Calculated properties

CuLiO$_2$ [P2$_1$/c, no. 14] by r2SCAN+U+rVV10, harmonic, at constant volume -> harmonic heat capacity at 298 K by r2SCAN+U 74.8 J/(mol K)